Computed values

r²SCAN+U+rVV10 gives KWCl6 (C2/c) an E_hull of 0.0 meV atom⁻¹ and a theoretical density of 3.54 g/cc.

HSE gives Cd2OSe (I-42d) a computed Eg^dir of 0.84 eV, a computed band gap with SOC of 0.81 eV and a computed lowest direct energy gap with spin–orbit effects of 0.81 eV.

r²SCAN+rVV10 predicts that NaGe3As3 (Pmc21) has a formation energy from the elements of -0.20 eV per atom.

r²SCAN and r²SCAN+rVV10 gives MgAl2Te3Se (P1) (remark: signs depend on the cell's orientation) a r41 (ionic) of 0.25 pm/V, a r52 (ionic) of 0.24 pm/V, a r63 (ionic) of -0.08 pm/V, a r23 (ionic) of 0.06 pm/V, a r51 (ionic) of -0.05 pm/V and a r13 (ionic) of 0.03 pm/V.

DFT-LDA gives MoB (I41/amd) (-1.5% uniaxial strain along [001]) an average DOS within approximately ±0.2 eV of the Fermi level of 0.327 states/eV per atom.

r²SCAN predicts that orthorhombic perovskite BiInO3 (Pna21) (uniaxially strained by +1.6% along [010]) has a longest O bond length in the first coordination shell of 2.522 angstrom and a mean transverse strain ε_trans of -0.505 %.

r²SCAN+rVV10 shifted to the HSE06 gap gives RbNa2MnS4 (I-42m) a static refractive index n(0) of 2.28, an ion-clamped dielectric constant of 5.21, a refractive index at 589 nm of 2.89, a Δn(λ → ∞) of 0.039, a birefringence value (Δn) at λ = 589 nm of 0.008 and an energy at which direct absorption first reaches 1 per micrometre of 2.01 eV.

r²SCAN predicts that Ag2TeF6 (P42/mnm) has an average QTAIM atomic volume of Ag of 21.0 Å^3, an average QTAIM atomic volume of Te of 13.4 Å^3 and an average QTAIM atomic volume of F of 16.3 Å^3.